DFT results

LiMnAu [P4/nmm] by r2SCAN meta-GGA -> cell volume V (Z = 2) 93.24 Å³
MoHg2P2S2 [P3m1] by r²SCAN+rVV10 -> cell volume V 146.5 Å³, number of atoms in the cell 7
NiCuAl [Imma] by GGA-PBEsol -> cell volume V 147.9 Å³, number of atoms in the cell 12
Na$_{12}$(CN$_2$)$_5$ [C2/m] by r2SCAN meta-GGA -> cell volume V (Z = 2) 773.3 Å³
Fe$_2$GaAl [I4/mmm] by r2SCAN meta-GGA -> cell volume V 102.9 Å³, number of formula units Z 2
Y7GeW8O32 [P1] by r²SCAN+U -> cell volume V 598.6 Å³, number of formula units Z 1
Fr$_2$BaPbF$_6$ [R3] by r2SCAN meta-GGA -> cell volume V (hexagonal axes, Z = 3) 720.6 Å³
YTiGa [P4/nmm] by r2SCAN meta-GGA -> cell volume V (Z = 2) 130.0 Å³